Computed values

compound & symmetry & case & method & remark & result \\
\hline
beta-Ti3Au & Pm-3n & - & vdW-DF3-opt2 & - & Ti spin moment 0.00 Bohr magnetons \\
tetragonal CuInSiTe4 & I-4, tetragonal & (001) face, outermost layer a half layer of Si, subsurface 2 Te, from the bulk band edges & r²SCAN+rVV10 & - & surface electron affinity χ 4.01 eV \\
Pnnm Pd2B(010) on Pm-3m BaSnO3(100) & - & - & r²SCAN+rVV10 & this method failed a lab check: work of separation & interfacial work of separation 1.41 J m⁻² \\
NaBaAlS3 & Pnma & - & DFT-r2SCAN & - & electron band mass 0.66 m_e \\
Ba3Ag2Au3 & P-62m & - & r²SCAN+rVV10 & - & bulk modulus B0 39 GPa \\
hexagonal dinickel germanide (Ni2Ge) & P-62m, hexagonal & - & DFT-r2SCAN & - & elastic shear modulus 57.5 GPa; Young's modulus 156 GPa; Poisson's ratio 0.36; calculated density 9.00 g cm⁻³; inverse volume compressibility 168 GPa; universal anisotropy index A^U 2.4 \\
Mn3Cr2O8 & C2/m & - & r²SCAN+U & - & normalized volume derivative of the magnetic moment, (V/M)(dM/dV) 0.23; inverse volume compressibility 128 GPa \\
hexagonal Na6MnSe4 & P63mc, hexagonal & evaluated at temperature T = 300 K & r²SCAN+rVV10 & - & upper cut-off frequency enclosing 50% of the integrated spectral thermal conductivity κ(ω) for 100 nm grains 34 cm-1; upper cut-off frequency enclosing 90% of the integrated spectral thermal conductivity κ(ω) for 100 nm grains 96 cm-1 \\
tetragonal YPtGa5 & P4/mmm, tetragonal & - & DFT-r2SCAN & - & mean Y Bader volume 14.9 Å^3; mean Pt Bader volume 23.1 Å^3; mean Ga Bader volume 18.2 Å^3 \\
Hg0.4375Mg0.5625S/In0.375Ga0.625P heterojunction on a (110) Ge substrate & - & - & HSE06 with spin–orbit coupling & - & valence-band edge of Hg0.4375Mg0.5625S above that of In0.375Ga0.625P -0.931 eV; theoretical Eg(Hg0.4375Mg0.5625S) 2.21 eV; theoretical Eg(In0.375Ga0.625P) 1.94 eV \\
tetragonal LiCdPTe4 & I-4, tetragonal & - & DFT-PBEsol & - & lowest zone-centre optic mode frequency (negative when imaginary) 23.88 cm-1 \\
monoclinic K2PbIn2O6 & C2/m, monoclinic & - & DFT-r2SCAN & - & magnetic moment per atom 0.00 Bohr magnetons per atom \\